Computed values

Sr6TiO8 (space group Fm-3m, No. 225)
functional: r2SCAN
max. polar LO freq.: 540 cm^-1

Ag3(SO4)F (space group P-43m, No. 215)
functional: r2SCAN
max. polar LO freq.: 1117 cm^-1

CsAsOF4 (space group P2_1/c, No. 14)
functional: r2SCAN
max. polar LO freq.: 733 cm^-1

SrGaSbO5 (space group C2/c)
functional: r2SCAN
max. polar LO freq.: 826 cm^-1